First-principles data

r²SCAN+rVV10 gives a neutral P vacancy in La5Si2P2 in Cmce (P-rich) a unrelaxed formation energy of 4.32 eV and a change of net moment of 1.7 μB.

r²SCAN+rVV10 predicts that amorphous zirconium aluminum hafnium lanthanum oxynitride (Al/(Zr+Al+Hf+La) = 0.17, Hf/(Zr+Al+Hf+La) = 0.14, La/(Zr+Al+Hf+La) = 0.05, N/(N+O) = 0.38) (remark: a learned potential made the glass) has a density of 5.81 g/cm³.

DFT-r2SCAN predicts that Rb2HfBr4I2 in C2/m (+1.2% uniaxial strain along [010]) has a lowest optical phonon at the zone centre (negative if imaginary) of 17.04 cm⁻¹, a mean electronic relative permittivity of 3.293 and a long-wavelength refractive index (mean over directions) of 1.815.

DFT-HSE06 gives HgMoO8S2 in R-3 a calculated band gap of 1.23 eV.

r²SCAN+DMFT at 600 K with a fixed double counting predicts that As6Mn11Pb2 in P-3m1 (double counting: fixed, kelvin: 600) has a magnetic ions' share of the states at the poorer edge of the gap by DMFT, taken as 0 if there is no gap or a wide band sets it of 0.00 %.

r²SCAN+rVV10 predicts that As2Rb3Sc in Ibam has a bulk modulus of 19 GPa.

DFT-HSE06 predicts that NaCeS2 in R-3m has a calculated least direct gap of 2.93 eV.

r²SCAN shifted to the HSE06 gap predicts that AlF6Sc in Fm-3m has an onset of direct absorption at 10 per μm of 9.40 eV, a direct absorption at 589 nm of 0.00 per μm and an efficiency of an ideal solar cell 0.5 μm thick by direct absorption of 0.0 %.

DFT-r2SCAN predicts that Ca2Ga4Ir3Mn in P-4m2 has a volume of 18.2 Å³/atom.

r²SCAN+rVV10 with HSE06 band edges gives V on Mg's site in Rb2Mg5As4 in Cmcm (site 8f at 0 0.36 0.61, in the growth that favours it most) a formation energy with Fermi level at valence band top (charge +3) of 0.42 eV, a formation energy with Fermi level at valence band top (charge +2) of 0.10 eV, a formation energy with Fermi level at valence band top (charge +1) of 0.41 eV, a formation energy with Fermi level at valence band top (charge 0) of 1.17 eV, a formation energy with Fermi level at valence band top (charge -1) of 3.15 eV and a formation energy with Fermi level at valence band top (charge -2) of 5.92 eV.

r²SCAN+rVV10 gives O7Sb2Te2 in C2/m a nearest neighbours (Te–O) of 1.89 Å and a nearest neighbours (Sb–O) of 2.06 Å.

PBEsol+SOC predicts that Ta5Au in Cmmm has a density of states within about 0.2 eV of the Fermi level of 0.910 states/eV per atom.

DFT-r2SCAN predicts that Ir3La2P4Zn in P-4m2 has an interband ε2 (3 eV) of 11 and an interband ε2 (5 eV) of 11.

DFT-HSE06 predicts that Ca2MgFe(CO3)4 in P-1 has a calculated band gap of 3.89 eV.

r²SCAN+rVV10 predicts that As2FeLa6 in P-62m has a shear modulus of 24.4 GPa, a Young's modulus of 62.8 GPa, a Poisson ratio of 0.29, a density of 6.92 g/cm³, a hydrostatic bulk modulus of 48.8 GPa and a universal anisotropy index of 0.33.

r²SCAN+rVV10 predicts that NbSe2Br2 in C2/m (at 300 K) has a cubic forces at classical thermal displacements percent of harmonic of 16, a four phonon percent of heat carrying phonons scattering of 7 and a tunnelling percent of conductivity of 2.

DFT-r2SCAN gives AgAl4La2Pd3 in P-4m2 an interband ε2 (0.5 eV) of 85, an interband ε2 (0.75 eV) of 47, an interband ε2 (1 eV) of 32, an interband ε2 (1.25 eV) of 25, an interband ε2 (1.5 eV) of 16 and an interband ε2 (2 eV) of 11.

DFT-r2SCAN predicts that GaCrO3 in R-3 has a volume of 9.7 Å³/atom.

TASK gives CdHg2SeTe2 in Cm (on the lattice of Hg2ZnSeTe2) a calculated band gap of 0.55 eV.

r²SCAN+rVV10 with HSE06 band edges predicts that a Se-on-S antisite (Se_S) in ordered CdSe0.25S0.75 in R3m (site 3a at 0 0 0.56, in the growth that favours it most) has a formation energy with Fermi level in mid gap of 0.02 eV.

HISS gives the (100) surface of Fe4Ni5 in I4/mmm (15.0 Å film) a density of states within about 0.2 eV of the Fermi level of 0.158 states/eV per atom and a largest spin moment on one atom of 3.429 μB.

r²SCAN+U predicts that F5Mn3O in P1 has a formation energy of -2.73 eV/atom.

DFT-r2SCAN gives CeN4Pu2Th in P2/m a sizes of spin moments (with spin-orbit coupling, Ce) of 0.44 μB, a sizes of spin moments (with spin-orbit coupling, Pu) of 4.19 μB and a sizes of spin moments (with spin-orbit coupling, N) of 0.13 μB.

r²SCAN+rVV10 gives Y6PTe3Se2 in C2/m a bulk modulus of 74 GPa.